First-principles data

Within r2SCAN+rVV10, Ba5PtAs2O in Cmc2_1 is found to have a C11 of 74.4 GPa, a C12 of 30.0 GPa, a C13 of 33.5 GPa, a C22 of 43.6 GPa, a C23 of 20.0 GPa and a C33 of 36.7 GPa.

Within r²SCAN, Sr2PdCu4Ge3 in P-4m2 is found to have a C11 of 136 GPa, a C12 of 42.9 GPa, a C13 of 69.8 GPa, a C33 of 128 GPa, a C44 of 38.5 GPa and a C66 of 26.0 GPa.

Within r2SCAN+U, Ni2CrV3(PO4)6 in P1 is found to have a C11 of 219 GPa, a C12 of 111 GPa, a C13 of 113 GPa, a C22 of 239 GPa, a C23 of 118 GPa and a C33 of 244 GPa.

TaMnRhPt in Pmmm was studied in r²SCAN, where its C11 equals 306 GPa, its C12 equals 183 GPa, its C13 equals 169 GPa, its C22 equals 389 GPa, its C23 equals 172 GPa and its C33 equals 314 GPa.